ordered Ga$_{1.5}$Al$_{0.5}$NP [Cm, #8] by DFT (PBEsol) → cell volume 243.0 Å³, number of atoms in the cell 16
TiTaSi4 [Amm2] by PET-OMAD-S (machine-learned potential) → cell volume (12 atoms) 170.7 Å³